Calculated properties

r²SCAN+rVV10 run on R3̄m Bi₂Te₃(0001)/Cmcm DyCl₃(010) finished: work of separation W_sep = 0.197 J m-2, closest atomic contact across the interface = 3.74 Å, interface dipole (ID) = 0.0415 eV
SevenNet-0+D3(BJ) (machine-learned potential) run on Sn2S3Te (P-3m1), -0.5% biaxial strain in the (0001) plane finished: lowest optical phonon frequency at Γ (imaginary shown as negative) = 44.00 cm^-1
r²SCAN with spin–orbit coupling run on rhombohedral B₄C finished: intrinsic thermopower at 900 K with a scattering rate proportional to the density of states = 536 μV/K
DFT (r2SCAN) run on KSrBi (Pnma) finished: r2SCAN full-QHA average linear CTE at 300 K = 23.0 ×10⁻⁶ K⁻¹, proportion of the positive part of the thermal expansion coefficient α at 300 K cancelled by phonons with Grüneisen parameter γ < 0, from the r2SCAN functional = 2 %, isentropic pressure derivative of temperature (∂T/∂p)_S at 300 K (r2SCAN meta-GGA) = 19.4 K/GPa
DFT (r2SCAN) run on PdCoSc₂ (P4/mmm) finished: net spin moment = 0.00 Bohr magnetons per atom
DFT-PBEsol run on YBa₃ (P4/mmm) (remark: doubtful) finished: avg. Fermi velocity v_F = 2.395 10⁵ m/s
DFT (r2SCAN) run on CoSi4 (P3121) finished: heat of formation = -0.07 eV atom⁻¹
DFT (r2SCAN) run on Zn₃Cu₈ (C2/m) finished: C11 = 218 GPa, C12 = 133 GPa, C13 = 92.4 GPa, C22 = 177 GPa, C23 = 132 GPa, C33 = 217 GPa
r²SCAN with spin–orbit coupling run on TlTmS2 (R-3m) finished: undoped a-axis Seebeck coefficient at 900 K = 83 μV/K, intrinsic S_cc(900 K) = 494 μV/K
DFT (r2SCAN) run on Al₂Au₂PdNiTi₂ (P4̄m2) finished: principal EFG component V_zz at the Ti site = -0.41 ×10²¹ V/m², η of the EFG at Ti = 0.79, absolute value of the nuclear quadrupole coupling constant of titanium = 2.46 MHz, frequency of the uppermost Ti NQR line = 0.492 MHz, principal EFG component V_zz at the Ni site = 0.21 ×10²¹ V/m², η of the EFG at Ni = 0.00
r²SCAN+rVV10 run on BiTeSe (C2/m), T = 300 K finished: lattice thermal conductivity κ_L = 1.6 W/(m K), lattice thermal conductivity κ_l in the absence of isotopic disorder = 1.6 W/(m K), phonon thermal conductivity for a grain size of 100 nm = 1.1 W/(m K), phonon thermal diffusivity = 1.2 mm²/s, constant-volume heat capacity = 1.30 MJ/(m³ K), C_v-weighted anharmonic phonon linewidth as % of frequency = 2.5
DFT-PBEsol run on IrNi₂ (Cmcm) finished: net spin moment = 0.00 Bohr magnetons per atom
r²SCAN+D3(BJ) run on LuInI6 (C2) finished: V/N = 40.8 A^3/atom
DFT (r2SCAN) run on NaAgGa2O4 (I-4) finished: hull distance = 49 meV/atom, cohesion energy = 4.32 eV atom⁻¹, density = 5.24 g/cm3
HSE06+D3 run on AsSeCl (P3m1) (remark: without LO-TO splitting) finished: top zone-centre optical mode = 290 cm^-1
DFT (r2SCAN) run on Y3GaO6 (R3) finished: incompressibility = 156 GPa
HSE06+BSE run on thortveitite (Sc2Si2O7) (C2/m), +0.5% uniaxial strain along [001] finished: binding energy E_b of the lowest-energy direct exciton = 1.147 eV, energy of the lowest optically active exciton = 5.825 eV, n at 589 nm including e–h interaction = 1.871 [experiment: unstrained Sc2Si2O7 (thortveitite, C2/m): refractive index = 1.809 (single crystal, at 589 nm, greatest principal value)]
AM05 run on Ti₃LiO₆ (Cm) (remark: doubtful: it includes the strain energy of another functional's geometry) finished: heat of formation = -3.05 eV atom⁻¹
r²SCAN+D3(BJ)-ATM run on Ag₅Te₂Se (010) surface (C2/c), 13.4 Å thin film finished: work function φ = 5.31 eV
hybrid DFT (HSE06) run on Cu₂Na₂Se₃ (C2/m) finished: calculated band gap E_g = 0.00 eV
r²SCAN+rVV10 run on Fm3̄m VN(100)/P4mm PbTiO₃(100) (remark: this method failed a lab check: work of separation) finished: work of separation W_sep = 2.52 J m-2
DFT (r2SCAN) run on CuCaF₅ (C2/c) finished: hull distance = 9 meV/atom, cohesion energy = 4.24 eV atom⁻¹, density = 3.42 g/cm3
SevenNet-l3i5 (machine-learned potential) run on GaIn₃Fe₂Mn₂ (Fmmm) (remark: not the ground state; doubtful: it relaxed to a cell whose proportions differ from the given one's by over 8%) finished: incompressibility = 106 GPa
DFT (r2SCAN) run on orthorhombic CaTiO3 (Pnma) finished: shear modulus of elasticity = 113 GPa, modulus of elasticity = 283 GPa [experiment: shear modulus = 104 GPa (perovskite)]